Computed values

According to DFT-LDA, TiVSi (titanium vanadium silicide) [P4/nmm] has a volume of the conventional unit cell of 82.28 Å³, a number of atoms in the cell of 6 and a volume per atom of 13.71 Å³.
At the DFT (r2SCAN) level, CaLuNiH5 (calcium lutetium nickel hydride) [I4mm] shows a conventional cell volume (16 atoms) of 151.5 Å³.
According to DFT (r2SCAN), Pt2Co3Si4 [P3m1] has a volume of the unit cell of 122.3 Å³ and a number of formula units Z of 1.
At the SCAN+rVV10 level, intermetallic NbCoPd [Imm2] shows a unit-cell volume of 84.97 Å³ and a number of atoms in the cell of 6.
According to SevenNet-0 (machine-learned potential), Li3UO4 (lithium uranium oxide) [I4/mmm] has a unit-cell volume of 172.3 Å³ and a number of atoms in the cell of 16.
At the r2SCAN+D3(BJ) level, Zr2TaSe6 [R-3] shows a volume of the unit cell (hexagonal axes, 27 atoms) of 651.6 Å³ and a volume per atom of 24.13 Å³.
According to hybrid DFT (HSE06), Li2CdSiSe4 [I-4] has a unit cell volume (Z = 2) of 389.4 Å³ and a volume per atom of 24.34 Å³.
According to DFT (r2SCAN), Zr8Al4C7S5 [P3m1] has a unit cell volume (Z = 1) of 359.8 Å³.